1. indium gallium antimonide InGa4Sb5 (R3m): r2SCAN+rVV10 unit cell volume (hexagonal axes, 30 atoms) 889.8 Å³